HSE06+SOC predicts that hole-type charge carriers in VSr<sub>2</sub>N<sub>3</sub> (C2/c, no. 15) has a Seebeck coefficient α for a doping density of 1e+18/cm³ at room temperature of 615 uV/K, a Seebeck coefficient α for a doping density of 1e+19/cm³ at room temperature of 417 uV/K, a Seebeck coefficient α for a doping density of 1e+20/cm³ at room temperature of 224 uV/K and a Seebeck coefficient α for a doping density of 1e+21/cm³ at room temperature of 58 uV/K.

HSE predicts that the As<sub>Si</sub> defect (next to 4 Ge, 5 Si, 3 Ta and 2 Ti) in Ta<sub>2</sub>Ti<sub>2</sub>Ge<sub>3</sub>Si<sub>5</sub> (C2, no. 5) (1 of 10 replaced) (remark: doubtful: it includes the strain energy of another functional's geometry) has a substitution energy of 0.36 eV.

r²SCAN gives SnZn<sub>2</sub>Hf (P4/mmm, no. 123) a ρ (I ∥ a) at room temperature of 11 μΩ cm and a ρ (I ∥ c) at room temperature of 12 μΩ cm.

r²SCAN gives Ba2InTaO6 (Fm-3m) a Ba root mean square displacement (1D RMSD) at 298 K of 0.080 Å, an In root mean square displacement (1D RMSD) at 298 K of 0.055 Å, a Ta root mean square displacement (1D RMSD) at 298 K of 0.053 Å and an O root mean square displacement (1D RMSD) at 298 K of 0.093 Å.

r²SCAN predicts that Sn<sub>2</sub>Pt<sub>2</sub>Ba (C2/m, no. 12) has a DOS at E<sub>F</sub> with SOC of 0.35 per eV per atom.

r2SCAN+rVV10 gives CuGeO<sub>3</sub> (C2/m, no. 12) (T = 300 K) a phonon thermal conductivity (κ<sub>ph</sub>) of 13 W/(m·K), an isotopically pure κ<sub>ph</sub> of 13 W/(m·K), a lattice contribution to the thermal conductivity with 100 nm grains of 8.5 W/(m·K), a thermal diffusivity due to phonons of 4.7 mm²/s, an isochoric heat capacity Cv of 2.71 MJ/(m³ K) and a heat-capacity-weighted anharmonic linewidth-to-frequency ratio in percent of 1.3.

r2SCAN with HSE06 band edges gives interstitial O in GaAl3O6 (P-1) (in the growth that favours it most) (remark: further charges may be stable) a defect formation energy at the valence band maximum (q = 0) of 3.38 eV, a defect formation energy at the valence band maximum (q = -1) of 6.43 eV and a defect formation energy at the valence band maximum (q = -2) of 9.94 eV.

r²SCAN predicts that Re<sub>2</sub>WScC<sub>3</sub> (P3m1, no. 156) has a formation energy of -0.23 eV atom⁻¹.

r²SCAN predicts that Ba2IrO4 (P21/c) has an electron effective mass of 47.00 m0.

r2SCAN+rVV10 with HSE06 band edges predicts that Fm-3m SrF2(110) on I4/mmm Ba2SnO4(001), fit 2 has a valence-band offset (SrF<sub>2</sub> minus Ba<sub>2</sub>SnO<sub>4</sub>) of -3.27 eV and a conduction-band offset (SrF<sub>2</sub> minus Ba<sub>2</sub>SnO<sub>4</sub>) of 1.37 eV.

HSE gives C<sub>12</sub>H<sub>38</sub>B<sub>4</sub>N<sub>2</sub>O<sub>6</sub> (P-1, no. 2) a theoretical band gap of 7.19 eV.

r²SCAN predicts that Ga5P3Se3 (Pmm2) has a modulus of elasticity in shear of 36.9 GPa, a Young's modulus of elasticity of 91.7 GPa, a Poisson ratio of 0.24, a D<sub>calc</sub> of 4.58 g cm⁻³, a B of 59.5 GPa and a universal anisotropy index A^U of 0.87.

GGA-PBEsol predicts that CoFeMn<sub>4</sub>Ge<sub>2</sub> (P-4m2, no. 115) (superlattice, 1/1 stacking) (remark: doubtful) has a mean density of states in a window of roughly ±0.4 eV centred on E<sub>F</sub> of 0.699 states/eV per atom and a maximum site-projected spin moment of 2.494 μ_B.

GGA-PBEsol predicts that Si3Sn (Fm-3m) has a mean density of states in a window of roughly ±0.2 eV centred on E<sub>F</sub> of 0.537 states/eV per atom and a ⟨v<sub>F</sub>⟩ of 12.85 10⁵ m/s.

r²SCAN gives PtGeSe (P2<sub>1</sub>3, no. 198) a per-atom electron population of the occupied Pt(5d) states of 8.8, a VBM-referenced center of mass of the occupied Pt 5d partial DOS of -3.64 eV, a per-atom electron population of the occupied Ge(4s) states of 1.5, a VBM-referenced center of mass of the occupied Ge 4s partial DOS of -8.31 eV, a per-atom electron population of the occupied Ge(4p) states of 2.5 and a VBM-referenced center of mass of the occupied Ge 4p partial DOS of -3.41 eV.

MS-B86bl predicts that CsYSSe (R3m) has a theoretical band gap of 2.47 eV.

DFT-LDA predicts that the Pt<sub>Ti</sub> defect in AlTi<sub>2</sub>C MAX phase (25% Pt-doped) has a mean density of states in a window of roughly ±0.4 eV centred on E<sub>F</sub> of 0.533 states/eV per atom.

r2SCAN+rVV10 gives CuPdPtRu (F-43m, no. 216) a net magnetic moment μ of 0.76 Bohr magnetons per atom.

r²SCAN gives LaFe2Ga (P63/mmc) an atomic volume of 19.8 Å3/atom.

r²SCAN gives InNi<sub>7</sub>P<sub>2</sub> (I4/mmm, no. 139) a per-atom electron population of the occupied P(3p) states of 3.9 and an occupied P 3p band center relative to the Fermi level of -5.77 eV.

HSE06+SOC gives Ta<sub>3</sub>SBr<sub>7</sub> (Cm, no. 8) an intrinsic Seebeck coefficient at 900 K of -491 uV/K.

r²SCAN predicts that IrLaAs (P6<sub>3</sub>/mmc, no. 194) has a C<sub>11</sub> of 196 GPa, a C<sub>12</sub> of 157 GPa, a C<sub>13</sub> of 73.0 GPa, a C<sub>33</sub> of 136 GPa and a C<sub>44</sub> of 34.2 GPa.

r2SCAN+rVV10 shifted to the HSE06 gap gives Sn<sub>2</sub>GeBr<sub>6</sub> (P-3m1, no. 164) a n<sub>⊥c</sub> (λ = 589 nm) of 2.52 and a RI at 589 nm (along c) of 2.45.

r²SCAN predicts that GdOHSe (P2<sub>1</sub>/m, no. 11) has a modulus of elasticity in shear of 27.9 GPa, a Young's modulus of elasticity of 73.1 GPa, a Poisson ratio of 0.31, a D<sub>calc</sub> of 6.05 g cm⁻³, a B of 62.3 GPa and a universal anisotropy index A^U of 1.3.

DD-RSH-CAM predicts that the Li<sub>i</sub> defect in antifluorite Li<sub>2</sub>O has a (0/+1) donor level above the valence band of 8.98 eV and a (0/+1) donor level below the conduction band of 0.14 eV.

r²SCAN predicts that Rh<sub>2</sub>RuLa<sub>4</sub> (C2/m, no. 12) has an average volume of lanthanum atoms by Bader partitioning of 24.2 Å^3, an average volume of ruthenium atoms by Bader partitioning of 27.2 Å^3 and an average volume of rhodium atoms by Bader partitioning of 27.9 Å^3.

r²SCAN gives Au<sub>3</sub>Ba (Pmmm, no. 47) an interband contribution to ε<sub>2</sub> at 3 eV of 6.0 and an interband contribution to ε<sub>2</sub> at 5 eV of 5.0.

r2SCAN+rVV10 gives non-crystalline (In<sub>2</sub>O<sub>3</sub>)<sub>0.439</sub>(SiO<sub>2</sub>)<sub>0.403</sub>(SnO<sub>2</sub>)<sub>0.158</sub> (remark: a learned potential made the glass) a material density of 5.55 g cm⁻³.

r²SCAN predicts that Cu5SnP (P4/mmm) has a C<sub>11</sub> of 192 GPa, a C<sub>12</sub> of 84.3 GPa, a C<sub>13</sub> of 105 GPa, a C<sub>33</sub> of 172 GPa, a C<sub>44</sub> of 52.1 GPa and a C<sub>66</sub> of 38.1 GPa.

r²SCAN gives FrCsPtH2 (P4/mmm) (2 + 2 superlattice) a theoretical band gap of 1.58 eV.

r2SCAN+rVV10 gives CoRb<sub>2</sub>Se<sub>2</sub> (Ibam, no. 72) (T = 300 K) a median v<sub>g</sub> of heat-carrying phonons along the direction of lowest κ of 1.1 km/s and a median τ of heat-carrying phonons along the direction of lowest κ of 5.0 ps.

r²SCAN predicts that ThGe2 (Cmmm) has an absorptive part ε<sub>2</sub> of the interband dielectric function averaged from 800 to 2500 nm of 43.